Simulation summary

crystal & symmetry & case & theory & remark & result \\
\hline
ZrSn2O6 & P-31m, no. 162 & - & LDA+U & - & hole eff. mass (directional harmonic avg.) 1.175 mₑ; Voigt–Reuss–Hill shear modulus 92.87 GPa; Hill-averaged Young's modulus 240.4 GPa; elastic modulus C11 340.9 GPa; elastic modulus C12 162.4 GPa \\
NaBaAgHfSe4 & I-4, no. 82 & - & r²SCAN & - & hole eff. mass (directional harmonic avg.) 0.707 mₑ \\
Rb2TeCl4I2 & I4/m & - & LAK & - & hole eff. mass (directional harmonic avg.) 1.323 mₑ \\
InAl3SbAs3 & P3m1 & - & r²SCAN & - & hole eff. mass (directional harmonic avg.) 0.247 mₑ \\
SbPO4 (antimony phosphate) & Cmcm, no. 63 & - & r²SCAN+rVV10 & doubtful & hole eff. mass (directional harmonic avg.) 0.652 mₑ \\
CsLiZrF6 & P312, no. 149 & -3% isotropic strain within the (0001) plane & SG4 & - & hole eff. mass (directional harmonic avg.) 2.412 mₑ \\
Sc2GeSe4 & Fd-3m, no. 227 & - & GAM & - & hole eff. mass (directional harmonic avg.) 0.453 mₑ; Voigt–Reuss–Hill shear modulus 10.52 GPa; Hill-averaged Young's modulus 29.30 GPa; elastic modulus C11 61.48 GPa; elastic modulus C12 37.39 GPa \\
Cs2ScI5 & P4/mmm, no. 123 & uniaxially strained by +0.75% along [001] & optB86b-vdW & doubtful & hole eff. mass (directional harmonic avg.) 0.955 mₑ \\
Na2ZnSiS4 & Pc, no. 7 & - & N12 & - & hole eff. mass (directional harmonic avg.) 1.673 mₑ \\
AlNF & C2/m, no. 12 & - & rVV10 & - & hole eff. mass (directional harmonic avg.) 0.504 mₑ \\
Al2Te3 (aluminum telluride) & I41md, no. 109 & - & r²SCAN & - & hole eff. mass (directional harmonic avg.) 0.454 mₑ; median optical transition energy E_med 5.124 eV \\
HgInI & F-43m, no. 216 & - & r²SCAN & - & hole eff. mass (directional harmonic avg.) 0.269 mₑ \\